When Sn$_{4}$Ti$_{7}$ (Pm) is calculated with r2SCAN, the shear modulus is 56 GPa and the Young's modulus is 141 GPa.
We ran r2SCAN+rVV10 on Y$_{2}$GeTe (R-3m) and found that its shear modulus is 43.5 GPa, its Young's modulus is 107 GPa, its Poisson ratio is 0.23, its density is 5.72 g/cm³, its hydrostatic bulk modulus is 65.9 GPa and its universal anisotropy index is 0.68.
We ran r2SCAN on Cu$_{2}$IrMg$_{3}$ (P-3m1) and found that its shear modulus is 44.9 GPa, its Young's modulus is 117 GPa, its Poisson ratio is 0.30, its density is 7.26 g/cm³, its hydrostatic bulk modulus is 99.1 GPa and its universal anisotropy index is 3.0.
When Sn5Se4 (P21/c) is calculated with r2SCAN+rVV10, the shear modulus is 10.7 GPa, the Young's modulus is 28.5 GPa, the Poisson ratio is 0.33, the density is 5.82 g/cm³, the hydrostatic bulk modulus is 26.2 GPa and the universal anisotropy index is 3.0.
We ran r2SCAN on Sn$_{2}$CoHf$_{6}$ (P-62m) and found that its shear modulus is 71.7 GPa, its Young's modulus is 181 GPa, its Poisson ratio is 0.27, its density is 12.3 g/cm³, its hydrostatic bulk modulus is 129 GPa and its universal anisotropy index is 0.32.
We ran r2SCAN on NbTi$_{2}$Ge$_{2}$ (P4/mbm) and found that its shear modulus is 93 GPa and its Young's modulus is 232 GPa.
When Y4CoPt3 (Pmm2) is calculated with r2SCAN, the shear modulus is 27.6 GPa, the Young's modulus is 75.5 GPa, the Poisson ratio is 0.37, the density is 9.40 g/cm³, the hydrostatic bulk modulus is 92.9 GPa and the universal anisotropy index is 0.85.
When PtSc$_{2}$ (Pnma) is calculated with r2SCAN, the shear modulus is 29 GPa and the Young's modulus is 79 GPa.
We ran r2SCAN on NiFe$_{6}$Ge (C2/m) and found that its shear modulus is 47.1 GPa, its Young's modulus is 129 GPa, its Poisson ratio is 0.37, its density is 8.14 g/cm³, its hydrostatic bulk modulus is 164 GPa and its universal anisotropy index is 8.1.
We ran r2SCAN on Mo$_{8}$Zr$_{3}$Sc (R3m) and found that its shear modulus is 62.3 GPa, its Young's modulus is 169 GPa, its Poisson ratio is 0.35, its density is 8.27 g/cm³, its hydrostatic bulk modulus is 190 GPa and its universal anisotropy index is 0.06.
We ran r2SCAN on ScB$_{4}$ (P4/mbm) and found that its shear modulus is 105 GPa, its Young's modulus is 265 GPa, its Poisson ratio is 0.26, its density is 3.12 g/cm³, its hydrostatic bulk modulus is 182 GPa and its universal anisotropy index is 2.1.
We ran r2SCAN+rVV10 on MgHg3Te4 (P-43m) and found that its shear modulus is 13 GPa and its Young's modulus is 36 GPa.